When bismuth diselenide (#12) is calculated with r2SCAN+rVV10, the exfoliation energy per unit area is 35.7 meV/Å², the energy per atom required to isolate a layer from the bulk is 182 meV atom⁻¹ and the monolayer ionization energy is 4.69 eV.

We ran r2SCAN+rVV10 on CrS4V (#5) and found that its exfoliation energy per unit area is 20.7 meV/Å², its energy per atom required to isolate a layer from the bulk is 65 meV atom⁻¹, its exfoliation energy for a more favorable stacking order is 22.7 meV/Å² and its monolayer ionization energy is 6.25 eV.

We ran r2SCAN+rVV10 on KBr2F8 (C2/m) and found that its exfoliation energy per unit area is 12.6 meV/Å², its energy per atom required to isolate a layer from the bulk is 38 meV atom⁻¹, its exfoliation energy for a more favorable stacking order is 13.6 meV/Å² and its monolayer ionization energy is 7.74 eV.

We ran r2SCAN+rVV10 on PdPtTe (#12) and found that its exfoliation energy per unit area is 24.5 meV/Å², its energy per atom required to isolate a layer from the bulk is 66 meV atom⁻¹, its exfoliation energy for a more favorable stacking order is 31.5 meV/Å², its monolayer DOS at E_F is 0.39 per eV per atom and its Φ_monolayer is 4.55 eV.

We ran r2SCAN+rVV10 on Br6Cd2Pb (#12) and found that its exfoliation energy per unit area is 11.5 meV/Å², its energy per atom required to isolate a layer from the bulk is 56 meV atom⁻¹ and its exfoliation energy for a more favorable stacking order is 11.9 meV/Å².

When GdPS2Se2 (#2) is calculated with r2SCAN+rVV10, the exfoliation energy per unit area is 15.1 meV/Å², the energy per atom required to isolate a layer from the bulk is 55 meV atom⁻¹, the monolayer ionization energy is 6.65 eV and the monolayer electron affinity is 4.29 eV.

When Na3BiO(OH)4·2H2O (#2) is calculated with r2SCAN+rVV10, the exfoliation energy per unit area is 43.3 meV/Å², the energy per atom required to isolate a layer from the bulk is 51 meV atom⁻¹ and the exfoliation energy E_exf with the layer frozen at its bulk geometry is 102.3 meV/Å².

We ran r2SCAN+rVV10 on tetrafluorogermane (#139) and found that its exfoliation energy per unit area is 21.1 meV/Å², its energy per atom required to isolate a layer from the bulk is 60 meV atom⁻¹, its monolayer ionization energy is 11.23 eV and its monolayer electron affinity is 5.51 eV.

We ran r2SCAN+rVV10 on S3SeSnZr (#31) and found that its exfoliation energy per unit area is 16.5 meV/Å², its energy per atom required to isolate a layer from the bulk is 66 meV atom⁻¹ and its ΔV_vac across the monolayer is 0.06 eV.

When GeRhTe3 (#148) is calculated with r2SCAN+rVV10, the exfoliation energy per unit area is 20.0 meV/Å², the energy per atom required to isolate a layer from the bulk is 80 meV atom⁻¹ and the monolayer ionization energy is 5.10 eV.

When Ba2Mg4Mn2Pd4Rh3 (#8) is calculated with r2SCAN+rVV10, the exfoliation energy per unit area is 36.1 meV/Å² and the exfoliation energy without dispersion correction is 26.7 meV/Å².

When barium trifluoromethanesulfonate (#15) is calculated with r2SCAN+rVV10, the exfoliation energy per unit area is 9.4 meV/Å², the energy per atom required to isolate a layer from the bulk is 13 meV atom⁻¹, the monolayer ionization energy is 8.10 eV, the monolayer electron affinity is 0.84 eV and the monolayer thickness between outermost atomic centers is 8.71 Å.

When F12MnSb2 (#2) is calculated with r2SCAN+U+rVV10, the exfoliation energy per unit area is 17.7 meV/Å², the energy per atom required to isolate a layer from the bulk is 29 meV atom⁻¹, the monolayer ionization energy is 9.26 eV and the monolayer electron affinity is 5.50 eV.

We ran r2SCAN+rVV10 on Ag2Cl6Ir (#148) and found that its exfoliation energy per unit area is 15.9 meV/Å², its energy per atom required to isolate a layer from the bulk is 66 meV atom⁻¹, its monolayer DOS at E_F is 0.83 per eV per atom and its Φ_monolayer is 6.72 eV.

When SnGeTeSe (Pmc21) is calculated with optB86b-vdW, the exfoliation energy per unit area is 32.8 meV/Å².

We ran r2SCAN+rVV10 on GeSe2Zn (#156) and found that its exfoliation energy per unit area is 59.2 meV/Å², its energy per atom required to isolate a layer from the bulk is 201 meV atom⁻¹, its exfoliation energy E_exf with the layer frozen at its bulk geometry is 73.1 meV/Å², its ΔV_vac across the monolayer is 2.50 eV and its monolayer thickness between outermost atomic centers is 4.73 Å.

When SeSi2 (#63) is calculated with r2SCAN+rVV10, the exfoliation energy per unit area is 18.1 meV/Å², the energy per atom required to isolate a layer from the bulk is 42 meV atom⁻¹, the monolayer ionization energy is 4.91 eV, the monolayer electron affinity is 4.66 eV and the monolayer thickness between outermost atomic centers is 7.00 Å.

We ran r2SCAN+rVV10 on MnMoSe4 (#8) and found that its exfoliation energy per unit area is 22.1 meV/Å², its energy per atom required to isolate a layer from the bulk is 75 meV atom⁻¹, its monolayer ionization energy is 5.31 eV and its monolayer electron affinity is 5.02 eV.

We ran r2SCAN+rVV10 on ScPu2Cl6 (C2/m) and found that its exfoliation energy per unit area is 12.2 meV/Å², its energy per atom required to isolate a layer from the bulk is 50 meV atom⁻¹, its exfoliation energy for a more favorable stacking order is 13.5 meV/Å² and its monolayer DOS at E_F is 0.53 per eV per atom.

We ran r2SCAN+rVV10 on GeVTe4 (Cmc21) and found that its exfoliation energy per unit area is 21.9 meV/Å², its energy per atom required to isolate a layer from the bulk is 77 meV atom⁻¹, its monolayer ionization energy is 4.79 eV and its monolayer electron affinity is 4.19 eV.

We ran r2SCAN+rVV10 on Br2Cl2InOTa (#5) and found that its exfoliation energy per unit area is 15.0 meV/Å², its energy per atom required to isolate a layer from the bulk is 63 meV atom⁻¹ and its monolayer ionization energy is 6.45 eV.

When GaITe (#31) is calculated with r2SCAN+rVV10, the exfoliation energy per unit area is 15.3 meV/Å², the energy per atom required to isolate a layer from the bulk is 63 meV atom⁻¹ and the monolayer ionization energy is 6.04 eV.

We ran r2SCAN+rVV10 on lithium guanidinate (#14) and found that its exfoliation energy per unit area is 28.1 meV/Å², its energy per atom required to isolate a layer from the bulk is 31 meV atom⁻¹, its monolayer ionization energy is 4.37 eV and its monolayer electron affinity is 0.59 eV.

When iron diiodide (#12) is calculated with r2SCAN+U+rVV10, the exfoliation energy per unit area is 13.6 meV/Å², the energy per atom required to isolate a layer from the bulk is 65 meV atom⁻¹ and the monolayer ionization energy is 6.31 eV.